At the r2SCAN+rVV10 level, vacancy-ordered double perovskite Rb$_2$ZrCl$_6$ (space group #225) shows a volume of the unit cell of 1016 Å³ and a number of formula units Z of 4.
According to PBE, Mn$_2$Rh$_2$SbIn$_3$ (space group #6) has a volume of the unit cell (Z = 1) of 146.7 Å³.